First-principles data

1. sillimanite (Al2SiO5) [Pnma]: r2SCAN unit cell volume (32 atoms) 332.2 Å³